DFT results

Compound & Symmetry & Method & Result \\
\hline
N1 Si1 Ta2 & P4/mmm, No. 123 & PET-OMat-S (machine-learned potential) & conventional cell volume 56.18 Å³; number of atoms in the cell 4 \\
sodium nickel hafnium oxide Na$_2$NiHfO$_4$ & P2/m, No. 10 & r²SCAN+U & conventional cell volume (Z = 1) 90.72 Å³ \\
Y-Ga-Sn compound Y$_2$GaSn$_2$ & Immm, No. 71 & PBEsol & volume of the conventional unit cell 246.8 Å³; number of atoms in the cell 10; volume per atom 24.68 Å³ \\
ReNb$_{3}$S$_{8}$ & R3m & GFN1-xTB (tight binding) & cell volume V (hexagonal axes) 558.7 Å³; number of formula units Z 3; volume per atom 15.52 Å³ \\
Y-Zn-Ga compound Y$_2$Zn$_2$Ga$_3$ & Cmcm, No. 63 & r2SCAN & volume of the conventional unit cell (28 atoms) 541.8 Å³ \\
barium platinum germanide BaPtGe$_3$ & I4mm, No. 107 & r2SCAN & unit cell volume 216.4 Å³; number of formula units Z 2; volume per atom 21.64 Å³ \\
Ni-Mo compound NiMo$_2$ & I4/mmm, No. 139 & PBEsol & unit cell volume (Z = 2) 83.32 Å³ \\
hexagonal diamond elemental silicon & - & PBE & unit cell volume 81.70 Å³; number of atoms in the cell 4; volume per atom 20.43 Å³ \\
Cu-Sn compound Cu$_5$Sn & R32, No. 155 & MACE-MPA-0 (machine-learned potential) & unit cell volume (hexagonal axes) 244.9 Å³; number of atoms in the cell 18; volume per atom 13.60 Å³ \\
titanium chromium iron nitride Ti$_3$CrFe$_2$N & Fd$\bar{3}$m, No. 227 & r2SCAN & unit cell volume 1370 Å³; number of atoms in the cell 112 \\
S1 Se4 Sn1 Zn4 & R3m, No. 160 & r2SCAN & cell volume V (hexagonal axes) 594.8 Å³; number of atoms in the cell 30; volume per atom 19.83 Å³ \\
Y-Pd-Zn compound YPd$_2$Zn$_3$ & P6/mmm, No. 191 & r2SCAN & cell volume (6 atoms) 101.5 Å³ \\
L12 ZrIr$_3$ & - & PBEsol & unit cell volume 60.92 Å³; number of atoms in the cell 4; volume per atom 15.23 Å³ \\
Bi2 Cl1 Lu1 O4 & P4/mmm, No. 123 & PBEsol & volume of the conventional unit cell 128.4 Å³; number of atoms in the cell 8; volume per atom 16.05 Å³ \\
Al-Zr-Ti compound AlZr$_2$Ti & P4/mmm, No. 123 & EAM (force field) & cell volume V 82.72 Å³; number of atoms in the cell 4 \\
CaAlAsO & P63mc & TPSSh & cell volume V (8 atoms) 149.7 Å³ \\
In2 S1 Se1 & P2/m, No. 10 & PBEsol & unit cell volume 194.7 Å³; number of formula units Z 2 \\
B2 Mn4 Ni1 Si1 & I4/mcm, No. 140 & r2SCAN & unit cell volume 329.6 Å³; number of atoms in the cell 32 \\
potassium rubidium sodium sulfide KRbNa$_2$S$_2$ & P4mm, No. 99 & LDA & conventional cell volume 148.9 Å³; number of formula units Z 1 \\
cesium aluminum silicide Cs$_4$Al$_4$Si$_{19}$ & R3c, No. 161 & LAK & unit-cell volume (hexagonal axes) 3668 Å³; number of atoms in the cell 162 \\
B1 Ca1 O4 Sc1 & Pnma, No. 62 & r2SCAN & cell volume V (Z = 4) 322.8 Å³ \\
Au1 Cd1 Cu1 Si1 Te4 & I$\bar{4}$, No. 82 & r²SCAN+rVV10 & volume of the unit cell 461.9 Å³; number of formula units Z 2 \\
KBiTi2O6 & C2/m & r²SCAN+D3(BJ) & unit cell volume 322.7 Å³; number of formula units Z 2 \\
In3Ga5As8 & Cm & LDA & unit cell volume 773.3 Å³; number of atoms in the cell 32 \\
As1 Ba1 Ca1 P1 & P3m1, No. 156 & HSE06 & volume of the conventional unit cell (4 atoms) 120.8 Å³ \\
Cu3Au-type MnPt$_3$ & - & PBEsol & unit cell volume (Z = 1) 58.11 Å³ \\
rubidium metatitanate & P$\bar{1}$, No. 2 & r2SCAN & cell volume 483.8 Å³; number of atoms in the cell 24 \\
tungsten diphosphide & Cmc2$_1$, No. 36 & PET-OMAD-S (machine-learned potential) & unit cell volume 174.2 Å³; number of atoms in the cell 12; volume per atom 14.52 Å³ \\
TaI2F7 & C2/c & rev-vdW-DF2 & unit cell volume (40 atoms) 839.2 Å³ \\
Hf3ZrO8 & P-42m & PBEsol & conventional cell volume 131.9 Å³; number of formula units Z 1 \\
Cs2AgGaF6 & P-3m1 & r²SCAN+rVV10 & volume of the conventional unit cell 516.3 Å³; number of formula units Z 3; volume per atom 17.21 Å³ \\
hafnium molybdenum oxide HfMoO$_4$ & Pc, No. 7 & PBE & conventional cell volume (12 atoms) 134.3 Å³ \\